{"compound": "Ti2PtAl3", "space_group": "P63/mmc", "method": "PBEsol+DMFT", "largest persistent d-electron local moment in the paramagnet [μB]": 0.424, "maximum instantaneous local moment of a d shell [μB]": 1.684, "mass enhancement factor": 1.326}
{"compound": "rhombohedral V2SSeTe2", "space_group": "R3m, No. 160", "method": "PBEsol+DMFT", "largest persistent d-electron local moment in the paramagnet [μB]": 0.749, "maximum instantaneous local moment of a d shell [μB]": 1.978, "mass enhancement factor": 1.729}
{"compound": "LaFe2Ge", "space_group": "P63/mmc", "method": "PBEsol+DMFT", "largest persistent d-electron local moment in the paramagnet [μB]": 1.047, "maximum instantaneous local moment of a d shell [μB]": 1.984, "mass enhancement factor": 2.624}
{"compound": "tetragonal PbSe2", "space_group": "I4/mcm, No. 140", "system": "vanadium-on-Pb substitution, doped with 6.25% vanadium", "method": "PBEsol+DMFT", "largest persistent d-electron local moment in the paramagnet [μB]": 2.953, "maximum instantaneous local moment of a d shell [μB]": 3.171}
{"compound": "tetragonal Zr2MoAu", "space_group": "P4/mmm, No. 123", "system": "shear strain of +0.75% between the [100] and [001] directions", "method": "PBEsol+DMFT", "largest persistent d-electron local moment in the paramagnet [μB]": 0.090, "maximum instantaneous local moment of a d shell [μB]": 1.704, "mass enhancement factor": 1.040}
{"compound": "Mg3MoN3", "space_group": "Cmcm", "system": "(001) surface, 4.4 Å film", "method": "PBEsol+DMFT", "largest persistent d-electron local moment in the paramagnet [μB]": 0.194, "maximum instantaneous local moment of a d shell [μB]": 1.728}
{"compound": "trigonal HfVBr6", "space_group": "P-31m, No. 162", "method": "PBEsol+DMFT", "largest persistent d-electron local moment in the paramagnet [μB]": 2.931, "maximum instantaneous local moment of a d shell [μB]": 3.057}
{"compound": "tetragonal Cr3Al4", "space_group": "I4/mmm, No. 139", "system": "-0.8% biaxial strain parallel to (001)", "method": "PBEsol+DMFT", "largest persistent d-electron local moment in the paramagnet [μB]": 1.853, "maximum instantaneous local moment of a d shell [μB]": 2.587}